| compound | symmetry | method | result |
|---|---|---|---|
| NbO2 | I41/amd | DFT (LDA) | unit cell volume 140.3 Å³; number of atoms in the cell 12 |
| Pb3ZrTi2O9 | P-3m1 | MACE-MPA-0 (machine-learned potential) | unit cell volume 202.3 Å³; number of formula units Z 1 |
| Hf$_8$C$_2$O | C2/m | DFT-r2SCAN | unit cell volume (22 atoms) 380.6 Å³ |
| NbTaSb$_2$ | Imm2 | PET-OMAD-S (machine-learned potential) | unit cell volume 165.8 Å³; number of formula units Z 2 |